DFT results

| Crystal | Symmetry | Case | Functional | Remark | Result |
|---|---|---|---|---|---|
| C18H20Cl6N2Si2 | P-1 | - | r2SCAN+rVV10 shifted to the HSE06 gap | - | long-wavelength refractive index 1.72; high-frequency relative permittivity 2.95; 589 nm refractive index 1.75; Δn(λ → ∞) 0.133; Δn at 589 nm 0.140; constringence 28 |
| MnGa12 | Im-3 | - | r²SCAN | doubtful | polycrystalline longitudinal sound velocity 3.550 km/s; speed of sound (shear waves, polycrystal) 1.767 km/s; Debye characteristic temperature from elastic data 229.7 K |
| Cu3NbSe2S2 | Cmm2 | Mg_Cu, 4c position, (x, y, z) = (0.25, 0.25, 0.48) | r2SCAN with HSE06 band edges | further charges may be stable | number of unpaired spins in charge state +1 0.00; number of unpaired spins in charge state 0 1 |
| YZn2Sn2 | Cmcm | - | r²SCAN | - | L* 83; CIELAB a* 0.00; b* -3; CIELAB chroma C* 3 |
| P4/nmm LaOF(001) on a Pm-3m SrTiO3(100) substrate | - | - | r2SCAN+rVV10 | - | work of separation (WoS) 2.00 J/m^2; closest atomic contact across the interface 1.96 Å; interface dipole barrier 0.160 eV |
| MgSnF6 | R-3 | - | HSE | - | computed direct band gap 7.51 eV |
| Ca2Ag2Ga | C2/m | - | r²SCAN | - | minimum silver–gallium bond distance d_min 2.61 Å; minimum calcium–silver bond distance d_min 3.17 Å |
| matlockite-type NdOCl | - | Nd_i, in the growth regime where the defect forms most readily | r2SCAN with HSE06 band edges | - | formation energy (charge -3, Fermi level at VBM) 23.70 eV |